Computed values

r2SCAN+rVV10 predicts that hexagonal BiSr (space group P6_3/mmc, no. 194) has a unit cell volume of 156.4 Å³ and a number of formula units Z of 2. DFT-r2SCAN predicts that monoclinic sodium metaphosphate (space group P2_1/c, no. 14) has a unit cell volume of 482.4 Å³ and a number of formula units Z of 8. DFT-r2SCAN predicts that Pd3Ge (space group I4/mcm) has a unit cell volume of 238.2 Å³ and a number of atoms in the cell of 16. SevenNet-0 (machine-learned potential) predicts that monoclinic AlGaCaSe2S2 (space group P2_1, no. 4) has a unit cell volume of 353.6 Å³, a number of formula units Z of 2 and a volume per atom of 25.26 Å³. DFT-r2SCAN gives Ag2SeO3 (space group P21/c) a unit cell volume (24 atoms) of 348.7 Å³. rVV10 gives triclinic IBrCl2 (space group P-1, no. 2) a unit cell volume of 251.1 Å³ and a number of formula units Z of 2. DFT-r2SCAN gives trigonal tantalum dioxide fluoride (space group P3_121, no. 152) a unit cell volume of 179.5 Å³, a number of atoms in the cell of 12 and a volume per atom of 14.96 Å³. SevenNet-l3i5 (machine-learned potential) predicts that PbReF6 (space group R-3) has a unit cell volume (hexagonal axes) of 455.7 Å³ and a number of formula units Z of 3. DFT-PBEsol predicts that tetragonal barium tungsten oxide has a unit cell volume of 397.5 Å³ and a number of formula units Z of 4. DFT-PBEsol predicts that orthorhombic Al2InSb3 (space group Imm2, no. 44) has a unit cell volume of 371.5 Å³ and a number of formula units Z of 2. DFT-r2SCAN gives orthorhombic NiFrH (space group Cmcm, no. 63) a unit cell volume of 292.8 Å³ and a number of formula units Z of 4. r2SCAN+rVV10 predicts that tetragonal SnPt2 (space group P4/mmm, no. 123) has a unit cell volume (12 atoms) of 201.5 Å³ and a volume per atom of 16.79 Å³. r2SCAN+SOC gives tetragonal Al4Ti2Y (space group I4/mmm, no. 139) a unit cell volume of 256.3 Å³ and a number of atoms in the cell of 14. r2SCAN+U gives Ba4CaCu2Fe4F28 (space group C2) a unit cell volume (Z = 2) of 1087 Å³. r2SCAN+rVV10 predicts that rhombohedral C2H5NO (space group R3c, no. 161) has a unit cell volume (hexagonal axes, 162 atoms) of 1403 Å³. DFT-PBEsol gives orthorhombic InAgPdAu (space group Pmmm, no. 47) a unit cell volume of 67.80 Å³ and a number of atoms in the cell of 4. SCAN predicts that cubic AuPt6As (space group Fm-3m, no. 225) has a unit cell volume of 487.6 Å³ and a number of formula units Z of 4. r2SCAN+D3(BJ) predicts that orthorhombic dibismuth tritelluride (space group Pnma, no. 62) has a unit cell volume of 702.4 Å³ and a number of formula units Z of 4. DFT-PBEsol predicts that tetragonal HfNb2CN2 (space group I4/mmm, no. 139) has a unit cell volume of 131.9 Å³ and a number of formula units Z of 2. SevenNet-0 (machine-learned potential) predicts that tetragonal Cu8AuAgCa4As6 (space group I-42m, no. 121) has a unit cell volume (40 atoms) of 718.8 Å³. DFT (LDA) predicts that NaCuS (space group P4/nmm) has a unit cell volume of 93.82 Å³ and a number of atoms in the cell of 6. DFT-r2SCAN gives trigonal Mo6Nb2Ti (space group P-31m, no. 162) a unit cell volume of 145.3 Å³ and a number of atoms in the cell of 9. DFT-r2SCAN predicts that cubic rubidium trifluorocadmate (space group Pm-3m, no. 221) has a unit cell volume (5 atoms) of 86.82 Å³. SCAN+rVV10 gives tetragonal VTiN (space group P4/mmm, no. 123) a unit cell volume of 34.04 Å³ and a number of atoms in the cell of 3. PET-MAD-S 1.6 (machine-learned potential) gives K2NaYI6 (space group R3) a unit cell volume (hexagonal axes) of 1303 Å³, a number of formula units Z of 3 and a volume per atom of 43.43 Å³. r2SCAN+U predicts that orthorhombic Nb2CeO6 (space group Pnma, no. 62) has a unit cell volume (36 atoms) of 468.4 Å³ and a volume per atom of 13.01 Å³. PET-OMat-S (machine-learned potential) predicts that CaCu5-type lanthanum pentanickel has a unit cell volume of 85.22 Å³, a number of atoms in the cell of 6 and a volume per atom of 14.20 Å³. HISS gives orthorhombic Ag3Cu3Pt2La4 (space group Fmm2, no. 42) (remark: doubtful: it relaxed to a cell whose proportions differ from the given one's by over 8%) a unit cell volume of 1119 Å³ and a number of atoms in the cell of 48. DFT-r2SCAN gives monoclinic potassium lanthanum tetrafluoride (space group Cm, no. 8) a unit cell volume (Z = 6) of 556.6 Å³ and a volume per atom of 15.46 Å³. DFT-r2SCAN predicts that LaIrSb (space group P-62m) has a unit cell volume (Z = 3) of 208.7 Å³ and a volume per atom of 23.19 Å³. PET-OMAD-S (machine-learned potential) predicts that tetragonal AuK2H5 (space group I4mm, no. 107) has a unit cell volume (16 atoms) of 268.7 Å³. DFT-PBEsol predicts that hcp calcium metal has a unit cell volume of 81.50 Å³ and a number of atoms in the cell of 2.